According to r2SCAN, tetragonal Ir$_{4}$Ca$_{2}$GeAs$_{3}$ (P-4m2, No. 115) has a spectral width of the hyperbolic regime of 0.00 eV and an average interband ε₂ between 800 and 2500 nm of 36.
According to r2SCAN shifted to the HSE06 gap, orthorhombic K$_{3}$PO$_{4}$ (Pnma, No. 62) has a refractive index along the a axis at 589 nm of 1.55, a real part of the refractive index for E ∥ b at 589 nm of 1.54 and an index of refraction for c-polarized light (589 nm) of 1.55. Measurements on it find a refractive index of 1.5.
At the PBEsol level, tetragonal Ru$_{4}$VGe$_{3}$(100) (I4/mmm, No. 139) (d$_{slab}$ = 4.2 Å) shows a net magnetization of 0.00 μB/atom.
According to r2SCAN+rVV10, CaAg2GeSe4 (I222) has a Ge–Se nearest-neighbor distance of 2.36 angstrom, an Ag–Se nearest-neighbor distance of 2.59 angstrom and a Ca–Se nearest-neighbor distance of 3.02 angstrom.